First-principles data

Task: estimate the DFT-PBEsol result for MgPdAu6 (I4/mmm, #139).
Answer: enthalpy of formation -0.26 eV atom⁻¹

Task: estimate the DFT-r2SCAN result for BaGaF5 (P21).
Answer: enthalpy of formation -3.52 eV atom⁻¹

Q: What does HSE06+D3 give for jeppeite (potassium hexatitanate)?
A: The enthalpy of formation is -3.08 eV atom⁻¹.

Task: estimate the DFT-r2SCAN result for Ta2Nb5Cr (Pbam, #55).
Answer: enthalpy of formation 0.06 eV atom⁻¹

Task: estimate the DFT-r2SCAN result for Ag4InBi (F-43m).
Answer: enthalpy of formation 0.06 eV atom⁻¹

Q: What does r2SCAN+D3 give for NaBa2Cu3S5 (C2/m, #12)?
A: The enthalpy of formation is -1.21 eV atom⁻¹.

Task: estimate the DFT-PBEsol result for In4SbS8 (Cm, #8).
Answer: enthalpy of formation -0.40 eV atom⁻¹

Task: estimate the DFT-r2SCAN result for Pd15AuIn4 (P4/mmm, #123).
Answer: enthalpy of formation -0.40 eV atom⁻¹

Task: estimate the DFT-r2SCAN result for Pb2SnZnSe4 (Pm, #6).
Answer: enthalpy of formation -0.49 eV atom⁻¹

Task: estimate the AM05 result for AuTeI (P2_1/c, #14) (remark: it relaxed far from the starting structure).
Answer: enthalpy of formation -0.12 eV atom⁻¹

Q: What does SevenNet-l3i5 (machine-learned potential) give for La4PSe2S (I4/mmm, #139)?
A: The enthalpy of formation is -1.97 eV atom⁻¹.

Q: What does PET-OMAD-S+D3(BJ) (machine-learned potential) give for Li6S2Se (I4/mmm, #139)?
A: The enthalpy of formation is -1.41 eV atom⁻¹.

Task: estimate the DFT-r2SCAN result for LiZr4O4N2 (P2/m, #10).
Answer: enthalpy of formation -2.65 eV atom⁻¹

Q: What does DFT-r2SCAN give for MoTcO5 (C2/c, #15)?
A: The enthalpy of formation is -1.82 eV atom⁻¹.

Q: What does r2SCAN+rVV10 give for Sc4Pd3In (R-3m, #166)?
A: The enthalpy of formation is -0.82 eV atom⁻¹.

Q: What does DFT-r2SCAN give for HfCu (P4/nmm, #129)?
A: The enthalpy of formation is -0.15 eV atom⁻¹.

Task: estimate the DFT-r2SCAN result for Ba4RhGa3 (Pmm2, #25).
Answer: enthalpy of formation -0.44 eV atom⁻¹

Task: estimate the DFT-r2SCAN result for Nb3Se5 (P1, #1).
Answer: enthalpy of formation -1.02 eV atom⁻¹

Q: What does DFT-r2SCAN give for BaSrCdAs2 (Cmc21)?
A: The enthalpy of formation is -1.19 eV atom⁻¹.

Q: What does DFT-r2SCAN give for LaSc2Pd4Al (R-3m)?
A: The enthalpy of formation is -0.86 eV atom⁻¹.

Q: What does r2SCAN+rVV10 give for SrLu2Hf4S12 (P-31m, #162)?
A: The enthalpy of formation is -2.01 eV atom⁻¹.

Q: What does WC give for Ga3B3P2Sb4 (Cm, #8) (remark: doubtful: it includes the strain energy of another functional's geometry)?
A: The enthalpy of formation is 0.07 eV atom⁻¹.

Q: What does DFT (LDA) give for ScSn3C3N (Pm, #6) (remark: doubtful: it includes the strain energy of another functional's geometry)?
A: The enthalpy of formation is 0.22 eV atom⁻¹.

Task: estimate the DFT-r2SCAN result for HfZrMoPd (P4mm, #99).
Answer: enthalpy of formation -0.43 eV atom⁻¹